At the ensemble Monte Carlo (on r2SCAN's valleys corrected by HSE06) level, CaCdSe2 (P4/nmm, #129) shows an electron velocity roll-off from the peak field E_p to 2E_p of 3 %, an electron peak velocity v_peak of 0.72 10⁷ cm/s, an applied field needed to bring electrons to 90% of their highest drift velocity of 36 kV/cm, a Monte Carlo electron mobility along the field of 220 cm²/(V s), an average carrier energy for electrons under a 100 kV/cm applied field of 0.231 eV and an average electron transit velocity for the first 50 nm traveled in a 100 kV/cm field of 1.06 10⁷ cm/s.